compound; space group; experimental value; theory; result
SrLu2O2F4; Pm, monoclinic; -; r²SCAN+rVV10; net magnetic moment 0.00 μB/atom
MnF2; P42/nmc, tetragonal; MnF2 (rutile, P42/mnm): density = 3.925 g/cm³ (X-ray lattice constants); r²SCAN+U; density 4.39 g/cm³
Bi2MgHfO6; P21/c, monoclinic; -; r²SCAN; net magnetic moment 0.00 μB/atom
rock-salt TiN; Fm-3m; density = 5.43 g/cm³ (theoretical (fully dense) value), cohesive energy = 6.7 eV per atom (rock-salt); r²SCAN; "density 5.42 g/cm³; cohesive energy 6.68 eV/atom; states at Fermi level 0.41 per eV per atom"
ScVC2; P63/mmc, hexagonal; -; r²SCAN; volume 10.6 Å³/atom
Rb5(NO2)(OH)4; P1, triclinic; -; HSE06+D3; net magnetic moment 0.00 μB/atom
WO3; Cmcm, orthorhombic; WO3 (P21/c): density = 7.29 g/cm³ (298 K); r²SCAN+D4; "density 7.71 g/cm³; energy above competing phases 78 meV/atom"
SrPd9P5; P63/mmc, hexagonal; -; r²SCAN; volume 16.9 Å³/atom
Pb2MgF6; P3m1, trigonal; -; r²SCAN+rVV10; volume 13.3 Å³/atom
Eu3SiO5; I4/mcm, tetragonal; -; GGA-PBE; formation energy -2.86 eV/atom
K4Cr3O6Br7; P-1, triclinic; -; r²SCAN; "largest atomic moment 2.37 μB; magnetisation 0.07 T; lead of parallel spins over the best other order 0.0 meV per magnetic atom"
FeAlBr6; R3, rhombohedral; -; r²SCAN+rVV10; "largest atomic moment 3.91 μB; magnetisation 0.00 T; lead of parallel spins over the best other order -11 meV per magnetic atom"